the HfFeGa₅ (112) surface (space group P4/mmm, #123) (2 Ga termination above HfFeGa) was studied in r2SCAN, where its atom-projected moment m of the Fe atoms closest to the surface equals 2.41 μB. CrRhP (space group Pnma, #62) was studied in r2SCAN, where its density of electronic states at εF equals 0.13 per eV per atom. alpha-manganous sulfate (-2.4% biaxial strain in the (001) plane) was studied in PBEsol, where its lowest zone-center optical phonon frequency (negative if imaginary) equals 55.22 cm-1. Sr at the K position in dipotassium telluride (K₂Te) (space group Fm3̄m, #225) was studied in HSE06, where its transition level ε(+1/0) measured from the VBM equals 2.85 eV and its transition level ε(+1/0) measured down from the CBM equals 0.14 eV. Na₂HTeSO₅F₃ (space group P2₁/c, #14) was studied in r2SCAN, where its distance to the convex hull equals 4 meV atom⁻¹, its atomisation energy per atom equals 3.95 eV atom⁻¹, its crystal density equals 3.49 g/cm3 and its SOC-corrected formation energy equals -1.900 eV atom⁻¹. Within r2SCAN, Sc₄Cu₃Ag (space group P4/mmm, #123) is found to have an optical reflectivity R at 450 nm of 31 %, an optical reflectivity R at 550 nm of 37 %, an optical reflectivity R at 633 nm of 49 % and an optical reflectivity R at 650 nm of 51 %. Within r²SCAN and r²SCAN+rVV10, Sr₆TeSe₅ (space group C2/m, #12) is found to have a static dielectric constant ε0 of 10.4. Within G0W0+BSE, ordered GaCl₀.₅Br₂.₅ (space group Pm, #6) is found to have a binding energy Eb of the lowest-energy direct exciton of 1.750 eV, a lowest bright exciton energy of 5.070 eV and a refractive index n at 589 nm with electron-hole interaction of 1.749. Within r2SCAN, a neutral Sc vacancy in Sc₄S (space group R3̄m, #166) (site 6c at 0 0 0.38, Sc-rich) is found to have a defect formation energy of 2.12 eV. ZnFeO(AsO₄) (space group P2₁2₁2₁, #19) was studied in r²SCAN+U, where its calculated smallest direct gap equals 2.52 eV. Within r2SCAN, SrSnO3 (space group R-3c) is found to have an effective mass of electrons in the (001) plane of 0.37 m_0 and a me* along c of 0.31 m_0. Within r²SCAN+U, MnTi2GeO6 (space group P-1) is found to have a largest site-resolved magnetic moment of 4.16 μB, a μ_0M_s of 0.00 T and a lowest energy among non-FM spin configurations, referenced to FM of -4 meV per magnetic atom. MgZnW₂O₈ (space group P2, #3) was studied in LDA, where its calculated lowest direct bandgap equals 3.117 eV. K₃UV₂Se₆ (space group C2/m, #12) was studied in HSE06, where its calculated smallest direct gap equals 1.41 eV. Within r²SCAN+rVV10, BaSbTe₃ (space group P2₁2₁2₁, #19) is found to have an avg. Bader charge (Ba) of 1.38 e, an avg. Bader charge (Sb) of 0.62 e and an avg. Bader charge (Te) of -0.67 e. Within PBEsol, CdSbS₂Cl (space group C2/m, #12) is found to have a hole conductivity effective mass (directional harmonic mean) of 0.905 m_0, a modulus of rigidity (Hill average) of 20.24 GPa, a VRH Young's modulus of 51.50 GPa, a VRH Poisson's ratio of 0.273 and a longitudinal wave speed cL in a polycrystal of 3.667 km/s. CuGaI4 (space group I-4) (at 300 K) was studied in r²SCAN+rVV10, where its κL along a equals 0.68 W/(m K), its LTC along the b-axis equals 0.68 W/(m K) and its κL,c equals 1.1 W/(m K). Within r2SCAN, Sr₃SbBO₃ (space group P6₃/mmc, #194) is found to have a VB1–VB2 splitting of 0.00 eV. Within SG4, Ba₃SrNb₂O₉ (space group P3̄m1, #164) (remark: without LO-TO splitting) is found to have a top zone-centre optical mode of 821 cm-1. MgPt₅Ge (space group P4/mmm, #123) was studied in r2SCAN, where its real part of the dielectric function at 633 nm equals -2.7 and its imaginary part of the dielectric function at 633 nm equals 26. Within r²SCAN with HSE06 band edges, Fe at the Zn position in SrZn₂As₂ (space group P3̄m1, #164) is found to have a transition level ε(+1/0) measured from the VBM of 0.17 eV, a transition level ε(+1/0) measured down from the CBM of 0.97 eV, a transition level ε(0/-1) measured from the VBM of 0.85 eV and a transition level ε(0/-1) measured down from the CBM of 0.29 eV. MnInF₃ (space group P1̄, #2) was studied in r²SCAN+U+rVV10, where its V/N equals 16.1 Å³ per atom. Rb₂VTeSe₂ (space group C2/m, #12) was studied in r²SCAN+rVV10, where its magnitude of the V spin magnetic moment with spin-orbit coupling equals 0.50 μB. Holes in the valence band of NbPtGa (space group F4̄3m, #216) was studied in HSE06+SOC, where its maximum power factor divided by relaxation time at room temperature with a Seebeck coefficient magnitude of at least 100 μV/K equals 21 ×10¹⁰ W/(m K² s).